Computed values

MgBe3H4F4 [C2] by PET-MAD-S 1.6 (machine-learned potential) (remark: doubtful: the cell and its end members may not have kept one structure) → mixing enthalpy with respect to I212121 BeHF and I212121 MgHF -4.267 meV atom⁻¹